DFT results

TaCo$_4$Zn (F-43m) / DFT-r2SCAN / states at the Fermi level per eV per atom of its element (Ta 5d) 0.61 / states at the Fermi level per eV per atom of its element (Co 3d) 1.25 / states at the Fermi level per eV per atom of its element (Zn 3d) 0.015